DFT results

Ti5CN4 in R-3m by r2SCAN+rVV10, from the optical spectrum => free-carrier plasma energy 6.53 eV